First-principles data

Calculations on Sc2Te3 [Fddd] (temperature: 600, bands: hse06, carriers: holes, doping: 19) with r2SCAN's bands fitted to HSE06's (with spin-orbit coupling) yield an electronic band gap used (HSE06 hybrid functional, spin-orbit effects included) of 0.35 eV.
Calculations on CdMgSb4 [F222, No. 22] (temperature: 600, bands: hse06, carriers: holes, doping: 19) with r2SCAN's bands fitted to HSE06's (with spin-orbit coupling) yield an electronic band gap used (HSE06 hybrid functional, spin-orbit effects included) of 0.97 eV.
With r2SCAN's bands fitted to HSE06's (with spin-orbit coupling), we obtain for SnCaN2 [Fd-3m, No. 227] (temperature: 600, bands: hse06, carriers: holes, doping: 19) an electronic band gap used (HSE06 hybrid functional, spin-orbit effects included) of 2.75 eV.